Calculations on CaPtIn₂ (Cmcm, #63) with DFT (r2SCAN) yield a highest phonon energy ħω_max of 25 meV.
With DFT (r2SCAN), we obtain for Ti2Ge3Si (Pmma) a highest phonon energy ħω_max of 42 meV.
With DFT (r2SCAN), we obtain for YNiAl₃ (Pnma, #62) a highest phonon energy ħω_max of 49 meV.
Calculations on AgSe₂ (Pnnm, #58) with DFT (r2SCAN) yield a highest phonon energy ħω_max of 36 meV.
Calculations on D024 TiNi₃ with DFT (r2SCAN) yield a highest phonon energy ħω_max of 38 meV.
Calculations on C15 ZrW₂ with DFT (r2SCAN) yield a highest phonon energy ħω_max of 32 meV.
With DFT (r2SCAN), we obtain for CrB-type VB (Cmcm) a highest phonon energy ħω_max of 100 meV.
Calculations on SrBe₁₃ (Fm3̄c, #226) with DFT (r2SCAN) yield a highest phonon energy ħω_max of 86 meV.
Calculations on HoRu₃B₂ (P6/mmm, #191) with DFT (r2SCAN) yield a highest phonon energy ħω_max of 89 meV.
Calculations on trimolybdenum phosphide (I4̄2m, #121) with DFT (r2SCAN) yield a highest phonon energy ħω_max of 53 meV.
Calculations on L10 AgAu (P4/mmm) with PBEsol with spin–orbit coupling yield a highest phonon energy ħω_max of 22 meV.
With DFT (r2SCAN), we obtain for LaPd₂Ga₃ (P6/mmm, #191) a highest phonon energy ħω_max of 31 meV.